Simulation summary

When Sr2InOsO6 (space group P21/c) (at 300 K) is calculated with DFT-r2SCAN, the median mean free path (MFP) of heat-conducting phonons is 29 nm, the median group velocity of heat-carrying phonons is 2.8 km s⁻¹ and the median τph (heat carriers) is 8.7 ps.
When AlOF (aluminum fluoride oxide) (space group Pnma, no. 62) (at 600 K) is calculated with DFT-r2SCAN, the median mean free path (MFP) of heat-conducting phonons is 6.0 nm, the median group velocity of heat-carrying phonons is 3.9 km s⁻¹ and the median τph (heat carriers) is 1.7 ps.
We ran r2SCAN+rVV10 on orthorhombic tin(II) selenide (space group Pnma, no. 62) (at 300 K) and found that its median mean free path (MFP) of heat-conducting phonons is 13 nm, its median group velocity of heat-carrying phonons is 1.4 km s⁻¹ and its median τph (heat carriers) is 9.1 ps.
We ran DFT-r2SCAN on SrGeRuO5 (space group C2/c) (at 600 K) and found that its median mean free path (MFP) of heat-conducting phonons is 9.5 nm, its median group velocity of heat-carrying phonons is 2.9 km s⁻¹ and its median τph (heat carriers) is 2.7 ps.
When orthorhombic sodium manganese(III) oxide (at 600 K) is calculated with r2SCAN+U, the median mean free path (MFP) of heat-conducting phonons is 5.3 nm, the median group velocity of heat-carrying phonons is 3.7 km s⁻¹ and the median τph (heat carriers) is 1.3 ps.
When ZnBeS2 (space group I-42d) (at 600 K) is calculated with DFT-r2SCAN, the median mean free path (MFP) of heat-conducting phonons is 93 nm, the median group velocity of heat-carrying phonons is 3.3 km s⁻¹ and the median τph (heat carriers) is 29 ps.
We ran DFT-r2SCAN on CaSc₂S₄ (space group Pnma, no. 62) (at 600 K) and found that its median mean free path (MFP) of heat-conducting phonons is 6.3 nm, its median group velocity of heat-carrying phonons is 3.2 km s⁻¹ and its median τph (heat carriers) is 1.9 ps.
When CdGaAsS (space group R3m, no. 160) (at 300 K) is calculated with DFT-r2SCAN, the median mean free path (MFP) of heat-conducting phonons is 110 nm, the median group velocity of heat-carrying phonons is 2.2 km s⁻¹ and the median τph (heat carriers) is 56 ps.